We ran r²SCAN+rVV10 on ordered Sr₀.₅Ca₀.₅I₂ [#10] and found that its energy above hull is 12 meV/atom, its cohesive energy is 3.55 eV/atom, its density is 4.09 g/cm³ and its formation energy with spin-orbit coupling is -1.865 eV/atom.
When C₁₇H₁₀FN₃O₂ [#2] (at 1.5 GPa) is calculated with rVV10, the lowest optical phonon at the zone centre (negative if imaginary) is 37.08 cm⁻¹.
When SrPbSO₆ [#149] is calculated with SCAN0, the calculated band gap is 4.0 eV.
When SrPtCl₆ [#166] is calculated with r²SCAN+rVV10 (remark: doubtful), the mean electron mass is 0.41 electron masses.
We ran r2SCAN on Pd3Au2In3 [P63/mcm] and found that its states at the Fermi level is 0.41 per eV per atom.
When TaBiV₂O₁₀ [#38] is calculated with PBEsol (remark: doubtful: two programs disagree under PBEsol), the mean electron mass is 1.41 electron masses.
When CaTl2I4 [C2/m] (-3.6% uniaxial strain along [010], other dimensions held) is calculated with AM05, the calculated smallest direct gap is 2.697 eV.
We ran HSE06 on K3Li2CuF9 [P-3m1] and found that its calculated gap of one spin is 4.51 eV.